Within PBE+D3, tetragonal AsNa6PS8 (P-4, #81) is found to have a unit cell volume (Z = 1) of 343.6 Å³.
hexagonal Cd2Pr (P6/mmm, #191) was studied in r²SCAN, where its unit cell volume equals 78.27 Å³ and its number of formula units Z equals 1.
Within r2SCAN+rVV10, tetragonal Li4S4Ti (I-4, #82) is found to have a unit cell volume (Z = 6) of 1069 Å³.
Within MACE-MPA-0 (machine-learned potential), tetragonal Al2GaZr (I4/mmm, #139) is found to have a unit cell volume (8 atoms) of 137.9 Å³.
tetragonal Cs2F4V (I4/mmm, #139) was studied in HSE06 (remark: not the ground state), where its unit cell volume (14 atoms) equals 274.1 Å³.
Within r2SCAN+U, Na4Fe3AlO8 (P1) is found to have a unit cell volume (Z = 1) of 212.3 Å³.
Within PBE+D3(BJ), trigonal GeSSe (P3m1, #156) is found to have a unit cell volume (3 atoms) of 62.32 Å³.
Within PET-OMat-S (machine-learned potential), Sn2Hg2SSeTe2 (R3m) is found to have a unit cell volume (hexagonal axes) of 668.0 Å³ and a number of formula units Z of 3.
Within PET-OMat-S (machine-learned potential), In5Sb2PS3 (Pmm2) is found to have a unit cell volume of 358.9 Å³, a number of formula units Z of 1 and a volume per atom of 32.63 Å³.
cyanospinel C4CdK2N4 was studied in r2SCAN0, where its unit cell volume equals 2124 Å³ and its number of atoms in the cell equals 88.
tetragonal AlGa4MgNi6 (I4/mmm, #139) was studied in MACE-MPA-0 (machine-learned potential), where its unit cell volume equals 302.5 Å³, its number of atoms in the cell equals 24 and its volume per atom equals 12.61 Å³.
GeNbO4 (I41/a) was studied in r2SCAN+rVV10, where its unit cell volume (24 atoms) equals 239.5 Å³.
Within r²SCAN, tetragonal OSmSn (P4/nmm, #129) is found to have a unit cell volume of 134.2 Å³ and a number of formula units Z of 2.
Within r²SCAN, tetragonal Hf5Ir4Pd (P4/mmm, #123) is found to have a unit cell volume of 173.4 Å³ and a number of formula units Z of 1.
trigonal Cu4SSeTe2 (P3m1, #156) was studied in MACE-MPA-0 (machine-learned potential), where its unit cell volume equals 179.6 Å³ and its number of formula units Z equals 1.
rhombohedral BiS2Tl (R-3m, #166) was studied in HSE06, where its unit cell volume (hexagonal axes, Z = 3) equals 327.5 Å³.
monoclinic B5In2P2Sb5 (Cm, #8) was studied in PBE+D4, where its unit cell volume (Z = 2) equals 528.5 Å³.
Within HSE06, Ge2SnS2Se (Cm) (remark: doubtful: it relaxed to a cell whose proportions differ from the given one's by over 8%) is found to have a unit cell volume of 279.7 Å³ and a number of atoms in the cell of 12.
Within r²SCAN, monoclinic MgO4Re (P2/c, #13) is found to have a unit cell volume (Z = 2) of 130.6 Å³.
hexagonal InPdSr (P-6m2, #187) was studied in BLYP, where its unit cell volume (3 atoms) equals 89.05 Å³ and its volume per atom equals 29.68 Å³.
tetragonal Al2CdNi3 (P4/mmm, #123) was studied in PET-OMat-S (machine-learned potential), where its unit cell volume equals 78.58 Å³, its number of formula units Z equals 1 and its volume per atom equals 13.10 Å³.
Within PBE, rhombohedral Cr3FeS6 (R-3, #148) is found to have a unit cell volume (hexagonal axes, Z = 3) of 478.5 Å³ and a volume per atom of 15.95 Å³.
Within r²SCAN, Mg2AlTaO6 (Fm-3m) is found to have a unit cell volume (40 atoms) of 433.3 Å³.
hexagonal NpP (P-6m2, #187) was studied in AM05, where its unit cell volume equals 41.58 Å³ and its number of atoms in the cell equals 2.
tetragonal CoZn4 (I4/m, #87) was studied in r²SCAN, where its unit cell volume (Z = 2) equals 129.6 Å³.
Within PBE, tetragonal HfS8Si2Zr (I-4m2, #119) is found to have a unit cell volume of 507.8 Å³ and a number of atoms in the cell of 24.
Within r²SCAN, orthorhombic BaCa2Ge2Sr (Pmn2_1, #31) is found to have a unit cell volume of 383.6 Å³ and a number of atoms in the cell of 12.
KAgO (P4/nmm) was studied in WC, where its unit cell volume (6 atoms) equals 101.8 Å³ and its volume per atom equals 16.96 Å³.
Within MACE-MPA-0 (machine-learned potential), rhombohedral C2Ti3V (R-3m, #166) is found to have a unit cell volume (hexagonal axes) of 453.5 Å³ and a number of formula units Z of 6.
monoclinic Cu(NH3)2CO3 (P2_1/c, #14) was studied in r2SCAN+U+rVV10, where its unit cell volume (52 atoms) equals 421.2 Å³ and its volume per atom equals 8.100 Å³.
orthorhombic O8W3 (Pbam, #55) was studied in r2SCAN+U, where its unit cell volume (Z = 4) equals 559.2 Å³.
rhombohedral AgCl4Li3 (R3m, #160) was studied in SevenNet-l3i5 (machine-learned potential), where its unit cell volume (hexagonal axes) equals 544.9 Å³ and its number of atoms in the cell equals 24.